First-principles data

Task: estimate the r2SCAN result for BaLaCuO₄ (I4mm, tetragonal).
Answer: volume 14.0 A^3/atom

Q: What does r2SCAN give for Pd₂Ni₃In₃ (P6̄2m, hexagonal)?
A: The formation energy is -0.15 eV per atom.

Q: What does r2SCAN with HSE06 band edges give for lithium substituting for magnesium (LiMg) in CuMg₂AlSe₄ (I4̄2m, tetragonal)?
A: The no. of unpaired electrons for defect charge 0 is 1 and the no. of unpaired electrons for defect charge -1 is 0.00.

Task: estimate the HSEsol result for Mg₂YSi₂ (P4/mmm, tetragonal) (under biaxial strain of +1.6% in the (001) plane).
Answer: DOS within ~0.2 eV of E_F 0.258 states/eV per atom, strain energy per atom 5.533 meV atom⁻¹ and average of the two in-plane principal stresses (tension taken as positive) 2.758 GPa